DFT results

1. Cr3Nb5Se20 in Pm: r2SCAN+rVV10 (remark: the magnetic order is undecided) net moment per formula unit 8.87 μB
2. MoCoRh5In in Pmmm: PBEsol net moment per formula unit 0.47 μB
3. cubic double perovskite barium magnesium tungstate: HSE06 net moment per formula unit 0.00 μB
4. La7Bi3O6S9 in Cm: rev-vdW-DF2 net moment per formula unit 0.00 μB
5. Fe2CoPd in P4/mmm: PW91 (remark: another spin order may be lower) net moment per formula unit 7.85 μB
6. Cu2AlBS4 in Pc: r2SCAN+rVV10 net moment per formula unit 0.00 μB
7. A15 Mo3Sn in Pm-3n: r2SCAN net moment per formula unit 0.00 μB
8. KAgGeF6 in P312: HSE06 net moment per formula unit 0.00 μB
9. Tb2Pd2In in P4/mbm: r2SCAN (remark: other calculations of this phase find no net moment) net moment per formula unit 12.19 μB
10. MnNi2Be2 in I4mm: r2SCAN net moment per formula unit 0.00 μB
11. Cs2MnS2 in Ibam: r2SCAN (remark: other calculations of this phase find no net moment) net moment per formula unit 5.0 μB
12. PmMg2Zn4 in I4/mmm: r2SCAN (remark: 4f moments left out) net moment per formula unit 0.00 μB